LDA run on monoclinic C7H6Cl4N2O2 [Cc], at 2 GPa finished: me* = 2.85 m_e